Calculated properties

At the r2SCAN level, Y3AsSe2 (P-3m1) shows a mean energy of the filled selenium 4p states measured from the Fermi level of -5.21 eV. According to r²SCAN+rVV10, tetragonal La5SnTe4 (I4/m) has a mean energy of the filled tin 5p states measured from the Fermi level of -1.57 eV, a n(Te 5s) per atom summed over filled states of 1.6, a mean energy of the filled tellurium 5s states measured from the Fermi level of -12.15 eV, a n(Te 5p) per atom summed over filled states of 4.4 and a mean energy of the filled tellurium 5p states measured from the Fermi level of -3.90 eV. According to r²SCAN+rVV10, rhombohedral CdSnSbAs (R3m) has a mean energy of the filled antimony 5s states measured from the Fermi level of -9.60 eV, a n(Sb 5p) per atom summed over filled states of 3.5, a mean energy of the filled antimony 5p states measured from the Fermi level of -2.97 eV, a n(As 4s) per atom summed over filled states of 1.8, a mean energy of the filled arsenic 4s states measured from the Fermi level of -10.79 eV and a n(As 4p) per atom summed over filled states of 4.2. At the r²SCAN+rVV10 level, rhombohedral LaYTe2 (R3m) shows a mean energy of the filled tellurium 5s states measured from the Fermi level of -12.46 eV, a n(Te 5p) per atom summed over filled states of 4.4 and a mean energy of the filled tellurium 5p states measured from the Fermi level of -4.18 eV.